Formula & Symmetry & Functional & Heat of formation [eV atom⁻¹] \\
\hline
SrCaLa$_2$Ni & P4/mmm, No. 123 & DFT (r2SCAN) & -0.05 \\
tetragonal CsAuCl3 perovskite & I4/mmm & optB88-vdW & -1.28 \\